Computed values

[r2SCAN+rVV10] monoclinic AgGa5Te8 in C2, monoclinic: mean Bader basin volume (Ag) = 24.3 Å³, mean Bader basin volume (Ga) = 18.3 Å³, mean Bader basin volume (Te) = 39.2 Å³
[r2SCAN+rVV10] P4/nmm LaCuOSe(102) on R-3m Ba3Nb2O8(01-12): work of separation = 0.91 J/m², shortest distance across = 2.51 Å, interface dipole = 1.12 eV
[r2SCAN+rVV10 with HSE06 band edges] R-3c IrF3(10-11) on P42/mnm MnF2(100): valence offset (film less substrate) = 0.96 eV, conduction offset (film less substrate) = -0.63 eV
[r²SCAN] Ca8Cr3RhV4O24 in P-1 (remark: the magnetic order is undecided): net moment = 0.07 μB per atom
[HSE06] (110) monoclinic Pd8AgGa2 surface in C2/m, monoclinic, 11.4 Å film: computed band gap = 0.00 eV
[r²SCAN] CrMn2InN in P4/mmm: unscreened plasma energy of free electrons = 2.27 eV, lowest plasmon = 14.29 eV, plasmonic quality −ε1/ε2 at 633 nm = 0.05, sunlight absorbed by an opaque piece = 48 %, daylight through a 10 nm film = 28 %, width of hyperbolic range = 0.00 eV
[HSE06, as a correction to r2SCAN+rVV10] (010) orthorhombic hafnium carbodiimide surface in Pbcn, orthorhombic: surface ionisation energy by HSE06 = 7.53 eV, surface electron affinity by HSE06 at the most stable face = 3.40 eV
[r²SCAN] cubic double perovskite Sr2InSbO6: nearest neighbours (Sb–O) = 1.96 Å, nearest neighbours (In–O) = 2.11 Å, nearest neighbours (Sr–O) = 2.88 Å
[r2SCAN+U] rhombohedral MgMn3O7 in R-3, rhombohedral, at 600 K: median speed (heat carriers along the worst direction) = 3.5 km/s, median lifetime (heat carriers along the worst direction) = 25 ps
[r2SCAN+rVV10] trigonal Ga2SnSe3 in P-3m1, trigonal, no spin: density = 5.26 g/cm³, cohesive energy = 3.51 eV/atom
[r²SCAN] monoclinic Y4SnSeS2 in P2/m, monoclinic: field gradient Vzz (Sn) = 2.79 ×10²¹ V/m², field gradient's asymmetry (Sn) = 0.35, field gradient Vzz (Se) = 4.00 ×10²¹ V/m², field gradient's asymmetry (Se) = 0.96
[r²SCAN] orthorhombic Ba2NiH6 in Cmce, orthorhombic: nearest neighbours (Ni–H) = 1.53 Å, nearest neighbours (Ba–H) = 2.61 Å
[RPA@PBEsol] cubic ScCo2Sn in Fm-3m, cubic (remark: doubtful: it includes the strain energy of another functional's geometry): energy of formation = -0.41 eV per atom
[r2SCAN+rVV10] monoclinic Ag2SiF7 in C2/c, monoclinic: log moment slope with log volume = -0.15, hydrostatic bulk modulus = 54.6 GPa
[optB88-vdW] orthorhombic TiRu in Cmmm, orthorhombic: density of states within about 0.4 eV of the Fermi level = 0.871 states/eV per atom
[GGA-PBEsol] tetragonal CdSn4O5 in I-4m2, tetragonal: density of states within about 0.2 eV of the Fermi level = 0.227 states/eV per atom
[r2SCAN+rVV10] orthorhombic BiAsS3 in Pnma, orthorhombic: energy of formation = -0.27 eV per atom
[HSE06 + SOC] Ca2(CN2)F2 in P-3m1, holes (remark: The holes are so heavy that they may hop rather than move in bands, which the calculation assumes): Seebeck coefficient at 900 K (doping 1e+18 per cm³) = 874 μV/K, Seebeck coefficient at 900 K (doping 1e+19 per cm³) = 675 μV/K, Seebeck coefficient at 900 K (doping 1e+20 per cm³) = 477 μV/K, Seebeck coefficient at 900 K (doping 1e+21 per cm³) = 278 μV/K
[r2SCAN+U+rVV10] Mn(OH)F in P-3m1: bulk modulus = 49 GPa
[PBEsol on HSE06 bands + SOC] CuAu-ordered GaAs0.5P0.5, hole carriers: drift mobility at 300 K (a) = 380 cm²/(V s), drift mobility at 300 K (c) = 360 cm²/(V s)
[HSE06] tetragonal CaAu2Sn7 in I4/mmm, tetragonal, +2.25% uniaxial strain along [001]: density of states within about 0.2 eV of the Fermi level = 0.379 states/eV per atom
[r²SCAN] Sr5Ca2Sn3N2 in Cmmm: states at the Fermi level per eV per atom of its element (Sr 4d) = 0.078, states at the Fermi level per eV per atom of its element (Ca 3d) = 0.12, states at the Fermi level per eV per atom of its element (Sn 5s) = 0.044, states at the Fermi level per eV per atom of its element (Sn 5p) = 0.38, states at the Fermi level per eV per atom of its element (N 2p) = 0.048
[r²SCAN] orthorhombic PdZn5 in Cmmm, orthorhombic: nearest neighbours (Pd–Zn) = 2.68 Å, nearest neighbours (Zn–Zn) = 2.68 Å
[HSE03] Hf2S3 in C2/m, (010) surface, 15.9 Å film (remark: doubtful: it includes the strain energy of another functional's geometry): surface energy = 0.70 J/m²
[r²SCAN] tetragonal Ba2Zn3In4Sn in P-4m2, tetragonal: states at the Fermi level = 0.37 per eV per atom
[r2SCAN+rVV10 with HSE06 band edges] ZrNBr in R-3m, Al on Zr's site (remark: further charges may be stable): unpaired electrons (charge +2) = 1, unpaired electrons (charge -1) = 0.00
[a learned potential, on a structure that the potential relaxed and DFT didn't] monoclinic CsLiFeCrV2O9 in P2_1/m, monoclinic: volume by a learned potential, on a structure that it relaxed and DFT didn't = 14.59 Å³ per atom, formation energy by a learned potential, on a structure that it relaxed and DFT didn't = -2.285 eV per atom, energy above rivals by a learned potential, on a structure that it relaxed and DFT didn't = 47 meV per atom
[r2SCAN+U] Ca2InMoO6 in C2/m: electrons per atom (filled shells, In 5s) = 0.5, band centre from the valence band top (filled shells, In 5s) = -6.77 eV, electrons per atom (filled shells, In 5p) = 0.7, band centre from the valence band top (filled shells, In 5p) = -4.86 eV, electrons per atom (filled shells, Mo 4d) = 3.5, band centre from the valence band top (filled shells, Mo 4d) = -4.82 eV
[rev-vdW-DF2] orthorhombic V2RhPt in Cmmm, orthorhombic: energy of formation = -0.47 eV per atom
[GGA-PBEsol] cubic CuVO3 in Im-3, cubic, +1.6% biaxial strain in the (111) plane, other dimensions held: reflectance at 589 nm = 24.57 %, refractive index at 589 nm = 1.719, extinction coefficient at 589 nm = 1.312, refractive index at 193 nm = 1.813, extinction coefficient at 193 nm = 1.184
[HSE06] rhombohedral Zr2WTi2C5 in R-3m, rhombohedral, at 4 GPa: density of states within about 0.4 eV of the Fermi level = 0.170 states/eV per atom
[rVV10] tetragonal GdAg2 in I4/mmm, tetragonal: spin moment of Gd = 6.98 μB